Calculated properties

r2SCAN predicts that the palladium thallium sulfide Pd₃Tl₃S₂ (No. 164) has a total magnetic moment per atom of 0.00 μ_B/atom. r2SCAN predicts that YRhPdPb intermetallic (No. 216) has a total magnetic moment per atom of 0.00 μ_B/atom. LDA gives SrPtCd intermetallic (No. 189) a total magnetic moment per atom of 0.00 μ_B/atom. r2SCAN predicts that the manganese gold tin antimonide Mn₂Au₂SnSb (No. 115) has a total magnetic moment per atom of 1.51 μ_B/atom. r2SCAN predicts that the hafnium molybdenum boride HfMoB₄ (No. 71) has a total magnetic moment per atom of 0.00 μ_B/atom. r2SCAN gives CsCl-type RbCl a total magnetic moment per atom of 0.00 μ_B/atom. r2SCAN predicts that the strontium calcium palladium hydride SrCaPd₂H₄ (No. 51) has a total magnetic moment per atom of 0.00 μ_B/atom. r2SCAN gives the strontium magnesium mercury phosphide SrMgHgP₂ (No. 11) a total magnetic moment per atom of 0.00 μ_B/atom. PBE predicts that the sodium titanium chloride Na₃TiCl₆ (No. 14) has a total magnetic moment per atom of 0.10 μ_B/atom. r2SCAN gives the potassium aluminum titanium oxide KAlTiO₄ (No. 33) a total magnetic moment per atom of 0.00 μ_B/atom. r2SCAN predicts that EuGa2 (P6/mmm) has a total magnetic moment per atom of 0.00 μ_B/atom. r2SCAN gives the lead beryllium fluoride PbBeF₆ (No. 14) a total magnetic moment per atom of 0.00 μ_B/atom. PBE gives Fe2O(SO4)F2 (Ima2) a total magnetic moment per atom of 0.00 μ_B/atom. r2SCAN predicts that MgNi₁₁ intermetallic (No. 164) has a total magnetic moment per atom of 0.60 μ_B/atom. r²SCAN+rVV10 gives Na₂RuONCl₅ (No. 31) a total magnetic moment per atom of 0.00 μ_B/atom. r2SCAN gives Nd3Lu4Mg13 (R3m) (remark: 4f moments left out) a total magnetic moment per atom of 0.00 μ_B/atom. HSE06 predicts that Li₃Zn₃PS₃ (No. 36) has a total magnetic moment per atom of 0.00 μ_B/atom. vdW-DF3-opt2 predicts that K3Sn2HO3 (P-3m1) has a total magnetic moment per atom of 0.00 μ_B/atom. r²SCAN+rVV10 gives the barium strontium bismuth nitride Ba₂SrBiN (No. 38) a total magnetic moment per atom of 0.00 μ_B/atom. HSEsol gives the rubidium copper rhodium chloride Rb₂CuRhCl₆ (No. 164) a total magnetic moment per atom of 0.00 μ_B/atom. r2SCAN gives KLaFe(CN)6 (P-31c) a total magnetic moment per atom of 0.00 μ_B/atom. r2SCAN gives the iron chloride FeCl₃ (No. 8) a total magnetic moment per atom of 0.00 μ_B/atom. r²SCAN+rVV10 gives Sr5In3 (I4/mcm) a total magnetic moment per atom of 0.00 μ_B/atom. r2SCAN predicts that the lithium actinium tantalum oxide LiAc₂TaO₆ (No. 87) has a total magnetic moment per atom of 0.00 μ_B/atom.